Computed values

Within PET-OMAD-S (machine-learned potential), fluorite-type AuIn2 is found to have a heat of formation of -0.2 eV atom⁻¹. Experiment gives it a formation enthalpy of -18 kcal/mol (298.15 K).

hexagonal ordered Ta0.5Nb0.5Ge (space group P-6m2, No. 187) was studied in PBEsol (remark: without LO-TO splitting), where its highest Γ-point phonon frequency equals 320 cm^-1.

UIrSn2 (space group C2/m) was studied in PBE, where its ρ equals 11.75 g/cc, its decomposition energy (negative if stable) equals 143 meV per atom and its cohesive energy equals 5.19 eV atom⁻¹.

Within r2SCAN+rVV10, orthorhombic Lu2 Te3 (space group Cmc21, No. 36) is found to have a heat of formation of -1.5 eV atom⁻¹.